Within r2SCAN+rVV10 and r2SCAN, CdTe (cadmium telluride) (space group P6_422, #181) is found to have a maximum thickness-shear electromechanical coupling coefficient k² of 0.8 %, a highest transverse thin-film piezoelectric coefficient e_31,f of 0.31 C/m² and a maximum energy harvesting figure of merit of 0.6 GPa.
Within r2SCAN, BaSnF6 (barium hexafluorostannate) (space group Cmme, #67) is found to have a nearest-neighbour bond length d(Sn–F) of 1.99 Å and a nearest-neighbour bond length d(Ba–F) of 2.58 Å.
Within r2SCAN, Ba4AgBi (space group C2/c, #15) is found to have an average volume per atom of 47.7 Å3/atom.
CdAs4 (space group P41212) was studied in r2SCAN+rVV10, where its modulus of elasticity in shear equals 23 GPa and its Young's modulus equals 61 GPa.